Computed values

r2SCAN+rVV10 predicts that the (201) face of Ti4HfN4 (C2/m) has a surface energy of 2.04 J/m².